Computed values

According to r²SCAN, Li2CrTi2S6 (C2/m) has an energy above the convex hull of 20 meV/atom, a cohesive energy of the solid of 4.54 eV/atom and a calculated density of 3.06 g cm⁻³.
At the r²SCAN level, RbRu2(P2O7)2 (P-1) shows an energy above the convex hull of 0.0 meV/atom, a cohesive energy of the solid of 5.19 eV/atom and a calculated density of 3.97 g cm⁻³.
According to r²SCAN+rVV10, RbYHgTe3 (Cmcm, No. 63) has an energy above the convex hull of 0.0 meV/atom, a cohesive energy of the solid of 3.40 eV/atom, a calculated density of 6.02 g cm⁻³ and a formation energy with SOC of -1.169 eV/atom.
At the r²SCAN+rVV10 level, LiTlAl2Br8 (P-3, No. 147) shows an energy above the convex hull of 5 meV/atom, a cohesive energy of the solid of 3.26 eV/atom, a calculated density of 4.28 g cm⁻³ and a formation energy with SOC of -1.300 eV/atom.
According to r²SCAN+U, KCeP4O12 (P2_1, No. 4) has an energy above the convex hull of 0.0 meV/atom and a calculated density of 3.26 g cm⁻³.
According to r²SCAN, LiInW2O8 (C2/c) has an energy above the convex hull of 0.0 meV/atom, a cohesive energy of the solid of 5.84 eV/atom, a calculated density of 7.41 g cm⁻³ and a formation energy with SOC of -2.277 eV/atom. When it is measured, the density is 7.31 g/cm³ (single crystal).
At the r²SCAN+rVV10 level, Fr2NaAs (P6_3/mmc, No. 194) shows an energy above the convex hull of 3 meV/atom, a calculated density of 5.21 g cm⁻³ and a formation energy with SOC of -0.448 eV/atom.
At the r²SCAN+rVV10 level, CsRb2TlCl6 (R-3, No. 148) shows an energy above the convex hull of 57 meV/atom, a cohesive energy of the solid of 3.05 eV/atom, a calculated density of 3.37 g cm⁻³ and a formation energy with SOC of -1.773 eV/atom.
At the r²SCAN level, KHSiO3 (Cmce, No. 64) shows an energy above the convex hull of 0.0 meV/atom, a cohesive energy of the solid of 5.07 eV/atom and a calculated density of 2.48 g cm⁻³.